GGA-PBE run on HFeSe2 [Pnnm] finished: unit-cell volume = 114.4 Å³, number of atoms in the cell = 8, volume per atom = 14.30 Å³